Computed values

According to r2SCAN+rVV10, Sr₂AgBiSe₄ (No. 65) has a formation energy from the elements of -1.31 eV atom⁻¹. At the r2SCAN+rVV10 level, Sr₈Fe₂O₇N₂ (No. 12) shows a formation energy from the elements of -2.33 eV atom⁻¹. According to MACE-MPA-0 (machine-learned potential), TaWNbRu (No. 216) has a formation energy from the elements of -0.13 eV atom⁻¹. At the r2SCAN+rVV10 level, TiI₂F₂ (No. 139) shows a formation energy from the elements of -2.24 eV atom⁻¹. According to GGA-PBEsol, RbLaS2 (R-3m) has a formation energy from the elements of -1.91 eV atom⁻¹. At the r²SCAN level, Mn₁₀O₉ (No. 81) shows a formation energy from the elements of -1.79 eV atom⁻¹. According to r²SCAN, TiAuAl (P63/mmc) has a formation energy from the elements of -0.56 eV atom⁻¹. According to r²SCAN, HfTeSe (No. 62) has a formation energy from the elements of -1.27 eV atom⁻¹. At the GGA-PBEsol level, ordered Ga₀.₂Al₀.₄In₀.₄Sb (No. 8) shows a formation energy from the elements of -0.09 eV atom⁻¹. At the GGA-PBE level, LiMgBi (No. 129) (remark: doubtful: it includes the strain energy of another functional's geometry) shows a formation energy from the elements of -0.38 eV atom⁻¹. At the GGA-PBE level, La₂Ir₃Be (No. 166) shows a formation energy from the elements of -0.61 eV atom⁻¹. At the r²SCAN level, YbSn₃ (No. 221) shows a formation energy from the elements of -0.42 eV atom⁻¹. In experiments on it, the formation enthalpy is -42.1 kcal/mol, or -0.4564 eV/atom (AuCu3 type). According to r²SCAN, Cs₃HTe (No. 221) has a formation energy from the elements of -0.86 eV atom⁻¹. At the SevenNet-l3i5 (machine-learned potential) level, TaMoCAs (No. 156) shows a formation energy from the elements of -0.18 eV atom⁻¹. At the r2SCAN+rVV10 level, Rb₂GeBr₄ (No. 139) shows a formation energy from the elements of -1.40 eV atom⁻¹. According to GGA-PBEsol, KCu2Se2 (I4/mmm) has a formation energy from the elements of -0.53 eV atom⁻¹. At the r²SCAN level, RuH (Fm-3m) shows a formation energy from the elements of 0.14 eV atom⁻¹. According to r2SCAN+D4, Bi₂O₂S (No. 62) has a formation energy from the elements of -1.09 eV atom⁻¹. At the GGA-PBEsol level, W₂Ga₃ (No. 83) shows a formation energy from the elements of 0.22 eV atom⁻¹. According to GGA-PBEsol, CdCo₂Ge (No. 225) has a formation energy from the elements of 0.16 eV atom⁻¹. At the GGA-PBE level, ordered MgCu₂Sn₀.₅Si₀.₅ (No. 187) (1:1 superlattice) shows a formation energy from the elements of -0.04 eV atom⁻¹. According to HSE, Cs₂TiO₃ (No. 63) has a formation energy from the elements of -2.46 eV atom⁻¹. At the PET-OMAD-S (machine-learned potential) level, ZrMoNb₂N₄ (No. 187) shows a formation energy from the elements of -1.23 eV atom⁻¹. At the optB88-vdW level, WSiC2 (P3m1) shows a formation energy from the elements of 0.20 eV atom⁻¹.